LiHg2AlSe4 [I-4] was studied in DFT (PBEsol), where its unit cell volume equals 411.2 Å³ and its number of formula units Z equals 2.
Within PET-OMAD-S+D3(BJ) (machine-learned potential), ordered Sr₀.₅Ca₀.₅ [P4/mmm] is found to have a volume of the unit cell (2 atoms) of 86.04 Å³ and a volume per atom of 43.02 Å³.
Al₂MoVN₄ [P3m1] was studied in DFT (r2SCAN), where its unit cell volume (8 atoms) equals 72.07 Å³ and its volume per atom equals 9.009 Å³.
Within DFT (r2SCAN), BaTl₂ [P6₃/mmc] is found to have a unit cell volume of 207.7 Å³, a number of formula units Z of 2 and a volume per atom of 34.61 Å³.
CsRuTeO₆ [Imma] was studied in DFT (r2SCAN), where its unit cell volume (Z = 4) equals 526.7 Å³.
TiReS₄ [P-6m2] was studied in PBE+D3(BJ), where its volume of the unit cell (Z = 1) equals 105.9 Å³.
Pr₂BiO₂ [I4/mmm] was studied in DFT (r2SCAN), where its unit-cell volume (Z = 2) equals 230.7 Å³ and its volume per atom equals 23.07 Å³.
disilicon carbide (Si₂C) [I-4m2] was studied in vdW-DF-cx, where its conventional cell volume (12 atoms) equals 159.0 Å³.
NbMo3S8 [Pmm2] was studied in GFN1-xTB (tight binding) (remark: doubtful: it relaxed to a cell whose proportions differ from the given one's by over 8%), where its volume of the conventional unit cell equals 207.9 Å³ and its number of atoms in the cell equals 12.
Within PET-MAD-S 1.6 (machine-learned potential), K₂PdF₃Cl [Amm2] is found to have a cell volume V (Z = 2) of 276.2 Å³.
LaAuSTe [R-3m] was studied in rVV10, where its volume of the conventional unit cell (hexagonal axes, 24 atoms) equals 706.2 Å³ and its volume per atom equals 29.43 Å³.
Within hybrid DFT (HSE06), WPtHg [P4/nmm] is found to have a volume of the unit cell of 104.2 Å³, a number of atoms in the cell of 6 and a volume per atom of 17.37 Å³.
Within BLYP, CoAuAgIn [F-43m] (remark: not the ground state) is found to have a cell volume V of 294.5 Å³, a number of formula units Z of 4 and a volume per atom of 18.41 Å³.
Within DFT (r2SCAN), PbMnF₆ [Fm-3m] is found to have a unit-cell volume (32 atoms) of 606.4 Å³.
Within PBE+D3, CsRbIn₂BrCl₅ [Imm2] is found to have a unit cell volume (20 atoms) of 679.2 Å³ and a volume per atom of 33.96 Å³.
Within hybrid DFT (HSE06), RbCrTeS [Cm] is found to have a unit cell volume (Z = 6) of 637.9 Å³ and a volume per atom of 26.58 Å³.